DFT (r2SCAN) predicts that kyanite-type Al2GeO5 (P-1) has a volume of the conventional unit cell of 309.8 Å³, a number of formula units Z of 4 and a volume per atom of 9.680 Å³.

r2SCAN+U predicts that Mg6NiO8 (Fm-3m, #225) has a unit-cell volume (Z = 4) of 577.2 Å³ and a volume per atom of 9.620 Å³.

DFT (r2SCAN) gives NiPd6Sn (P4/mmm) a cell volume (8 atoms) of 120.7 Å³ and a volume per atom of 15.09 Å³.

DFT (LDA) predicts that AgAlSiS4 (I-4, #82) has a unit cell volume of 287.5 Å³ and a number of atoms in the cell of 14.